With LDA, we obtain for As4S3Se2 (C2/c) a unit cell volume (Z = 4) of 831.8 Å³.
Calculations on zinc-blende InP (F-43m) with SevenNet-l3i5 (machine-learned potential) yield a unit cell volume (8 atoms) of 211.2 Å³.
Calculations on F40In8Mg7Ni (P-1) with r²SCAN yield a unit cell volume (Z = 1) of 733.0 Å³.
Calculations on BaCuFTe (P4/nmm) with r²SCAN yield a unit cell volume (8 atoms) of 184.1 Å³.
Calculations on NaNi2S2 (I4/mmm) with r²SCAN yield a unit cell volume of 163.2 Å³ and a number of atoms in the cell of 10.
With PBEsol, we obtain for AgCo3 (P-6m2) a unit cell volume of 48.19 Å³ and a number of atoms in the cell of 4.
With r²SCAN, we obtain for AsCaRh (P213) a unit cell volume (Z = 4) of 257.6 Å³ and a volume per atom of 21.47 Å³.
Calculations on δ′-Al3Li (Pm-3m) with PET-OMat-S (machine-learned potential) yield a unit cell volume of 65.02 Å³ and a number of atoms in the cell of 4.